Simulation summary

| crystal | theory | remark | result |
|---|---|---|---|
| Fm-3m Au(111) on I41/a BaAu2O4(110) | r²SCAN+rVV10 | this method failed a lab check: work of separation | interfacial work of separation 1.17 J m-2 |
| Nb(110)/Ru-terminated caesium chloride-structured RuSi(111) | r²SCAN+rVV10 | this method failed its lab check | interfacial work of separation 4.36 J m-2; work of adhesion Wad (at most 2γ_metal) 4.36 J m-2; equilibrium wetting angle θeq 41 degrees |
| HfRu(110) with a NiSb₂(010) overlayer, coincidence cell 2 | r²SCAN+rVV10 | - | interfacial work of separation 2.49 J m-2; shortest nearest-neighbour distance across the interface 2.65 Å; ΔΦ (NiSb₂ relative to HfRu) 0.314 eV |
| Ba₂BiSbO₆(10-14) with a TaRuSb(110) overlayer | r²SCAN+rVV10 | - | interfacial work of separation 2.30 J m-2; shortest nearest-neighbour distance across the interface 1.86 Å; interface dipole (ID) 0.58 eV |
| Pm-3m MgAg(111) on P63/mmc WS2(0001) | r²SCAN+rVV10 | this method failed a lab check: work of separation | interfacial work of separation 0.59 J m-2 |
| F-43m SiC(110) on I-43d Bi4Si3O12(110) | r²SCAN+rVV10 | - | interfacial work of separation 1.95 J m-2; shortest nearest-neighbour distance across the interface 1.65 Å; interface dipole (ID) 0.95 eV |
| TiS₂(0001) with a tetragonal GeO₂(100) overlayer | r²SCAN+rVV10 | - | interfacial work of separation 0.30 J m-2; shortest nearest-neighbour distance across the interface 3.09 Å; interface dipole (ID) 0.24 eV |
| Na(110)/Al₂O₃(0001) (corundum type) | r²SCAN+rVV10 | this method failed its lab check | interfacial work of separation 1.12 J m-2; work of adhesion Wad (at most 2γ_metal) 0.53 J m-2; equilibrium wetting angle θeq 0 degrees |